Formula & Symmetry & Functional & Result \\
\hline
Pb7Se3Te4 & R3m & MACE-MPA-0 (machine-learned potential) & unit cell volume (hexagonal axes, Z = 3) 1391 Å³ \\
rutile germanium dioxide & P42/mnm & HSE06 hybrid DFT & unit cell volume 55.62 Å³; number of formula units Z 2 \\
Tl4SiS4 & Cc & r2SCAN+rVV10 & unit cell volume 970.2 Å³; number of atoms in the cell 36 \\
C2H4AgN3S2 & P21/c & r2SCAN+rVV10 & unit cell volume 601.4 Å³; number of formula units Z 4 \\
intermetallic HgCd2 & I4/mmm & DFT (PBEsol) & unit cell volume 131.1 Å³; number of atoms in the cell 6; volume per atom 21.85 Å³ \\
intermetallic Mn2Zn6Ga & Fmmm & r2SCAN meta-GGA & unit cell volume 507.6 Å³; number of atoms in the cell 36 \\
LaB2C & R-3m & r2SCAN meta-GGA & unit cell volume (hexagonal axes) 466.1 Å³; number of formula units Z 9 \\
Nb2S3Se & Pm & vdW-DF2 & unit cell volume 134.6 Å³; number of formula units Z 1 \\
intermetallic CaNi2CuGa4 & R-3m & r2SCAN meta-GGA & unit cell volume (hexagonal axes) 383.8 Å³; number of atoms in the cell 24; volume per atom 15.99 Å³ \\
FeCoP6 (iron cobalt phosphide) & C2/m & r2SCAN meta-GGA & unit cell volume 462.4 Å³; number of formula units Z 4 \\
HfWSi & P3m1 & WC & unit cell volume 52.61 Å³; number of atoms in the cell 3; volume per atom 17.54 Å³ \\
YCuTe2 (yttrium copper telluride) & C2/m & PET-OMAD-S (machine-learned potential) & unit cell volume (Z = 4) 424.2 Å³ \\